compound & space group & method & result \\
\hline
AlZnTi$_{2}$ & P4/mmm & r²SCAN+SOC & unit cell volume (Z = 1) 62.35 Å³ \\
ZnBa & Pm$\bar{3}$m & r²SCAN & unit cell volume 67.70 Å³; number of formula units Z 1; volume per atom 33.85 Å³ \\
BiAlCdTe & R3m & r²SCAN & unit cell volume (hexagonal axes, Z = 3) 402.7 Å³ \\
Cu$_{3}$Pt$_{4}$Mg$_{2}$ & C2/m & r²SCAN & volume of the conventional unit cell 255.6 Å³; number of atoms in the cell 18 \\
CuAgK$_{2}$Te$_{2}$ & P$\bar{6}$m2 & AM05 & unit cell volume 178.3 Å³; number of atoms in the cell 6; volume per atom 29.72 Å³ \\
Ga$_{2}$SeS & P6$_{3}$mc & PET-MAD-S 1.6+D3(BJ) (machine-learned potential) & unit-cell volume 183.1 Å³; number of atoms in the cell 8 \\
InZn$_{2}$Zr & P4/mmm & PBE & unit-cell volume (Z = 1) 74.57 Å³; volume per atom 18.64 Å³ \\
Zn$_{4}$HgS$_{4}$Se & Imm2 & Stillinger-Weber (force field) & volume of the conventional unit cell (20 atoms) 429.5 Å³ \\